formula; functional; remark; result
junction between GaSb0.3125As0.6875 and AlSb0.625As0.375, coherently strained to (001)-oriented AlAs0.75Sb0.25; HSE06 + spin-orbit coupling; -; "conduction band offset Ec(AlAs0.375Sb0.625) − Ec(GaAs0.6875Sb0.3125) 0.311 eV; valence band offset Ev(GaAs0.6875Sb0.3125) − Ev(AlAs0.375Sb0.625) 0.118 eV; theoretical energy gap of GaSb0.3125As0.6875 0.821 eV; theoretical energy gap of AlSb0.625As0.375 1.25 eV"
junction between AlP and AlAs, coherently strained to (001)-oriented AlAs0.375P0.625; HSE06 + spin-orbit coupling; -; "conduction band offset Ec(AlAs) − Ec(AlP) 0.252 eV; valence band offset Ev(AlP) − Ev(AlAs) -0.561 eV; theoretical energy gap of AlP 2.10 eV; theoretical energy gap of AlAs 1.79 eV"
junction between AlSb and Ga0.75In0.25Sb, coherently strained to (001)-oriented AlSb; HSE06 + spin-orbit coupling; -; "conduction band offset Ec(In0.25Ga0.75Sb) − Ec(AlSb) -0.669 eV; valence band offset Ev(AlSb) − Ev(In0.25Ga0.75Sb) -0.528 eV; theoretical energy gap of AlSb 1.543 eV; theoretical energy gap of Ga0.75In0.25Sb 0.346 eV"
junction between SrZrO3 and PbTi0.25Zr0.75O3, coherently strained to (001)-oriented SrZrO3; a dielectric-dependent hybrid + spin-orbit coupling; this method failed a lab check: barrier for electrons; conduction band offset Ec(PbZr0.75Ti0.25O3) − Ec(SrZrO3) -1.36 eV
junction between Al0.3125In0.6875As and GaSb0.625As0.375, coherently strained to (001)-oriented GaAs0.3125Sb0.6875; HSE06 + spin-orbit coupling; -; "conduction band offset Ec(GaAs0.375Sb0.625) − Ec(In0.6875Al0.3125As) 0.193 eV; valence band offset Ev(In0.6875Al0.3125As) − Ev(GaAs0.375Sb0.625) -0.596 eV; theoretical energy gap of Al0.3125In0.6875As 0.963 eV; theoretical energy gap of GaSb0.625As0.375 0.560 eV"
junction between In0.875Ga0.125As0.8125P0.1875 and In0.75Ga0.25As0.3125P0.6875, coherently strained to (001)-oriented InP; HSE06 + spin-orbit coupling; -; "conduction band offset Ec(In0.75Ga0.25As0.3125P0.6875) − Ec(In0.875Ga0.125As0.8125P0.1875) 0.275 eV; valence band offset Ev(In0.875Ga0.125As0.8125P0.1875) − Ev(In0.75Ga0.25As0.3125P0.6875) 0.265 eV; theoretical energy gap of In0.875Ga0.125As0.8125P0.1875 0.551 eV; theoretical energy gap of In0.75Ga0.25As0.3125P0.6875 1.09 eV"
In0.0625Al0.9375As0.25P0.75/AlAs on GaAs(110); HSE06 + spin-orbit coupling; -; "conduction band offset Ec(AlAs) − Ec(In0.0625Al0.9375As0.25P0.75) 0.174 eV; valence band offset Ev(In0.0625Al0.9375As0.25P0.75) − Ev(AlAs) -0.224 eV; theoretical energy gap of In0.0625Al0.9375As0.25P0.75 2.019 eV; theoretical energy gap of AlAs 1.969 eV"
junction between InAs and Hg0.3125Mg0.6875S0.5Te0.5, coherently strained to (110)-oriented GaSb; HSE06 + spin-orbit coupling; this method failed a lab check: barrier for electrons; conduction band offset Ec(Hg0.3125Mg0.6875S0.5Te0.5) − Ec(InAs) 0.808 eV